| Formula | Space group | System | Method | Remark | Result |
|---|---|---|---|---|---|
| Ca3Ga2P4 | #15 | P-on-Ga antisite, at the chemical potential limit most favorable to the defect | r²SCAN with HSE06 band edges | further charges may be stable | formation energy at the VBM for charge state +2 0.98 eV; formation energy at the VBM for charge state +1 1.47 eV; formation energy at the VBM for charge state 0 1.86 eV; formation energy at the VBM for charge state -1 3.12 eV; formation energy at the VBM for charge state -2 4.13 eV |
| chalcopyrite CdGeAs2 | - | As-on-Cd antisite, at the chemical potential limit most favorable to the defect | r²SCAN+rVV10 with HSE06 band edges | - | formation energy at the VBM for charge state +3 2.01 eV; formation energy at the VBM for charge state +2 1.45 eV; formation energy at the VBM for charge state +1 1.17 eV; formation energy at the VBM for charge state 0 1.69 eV; formation energy at the VBM for charge state -1 2.56 eV |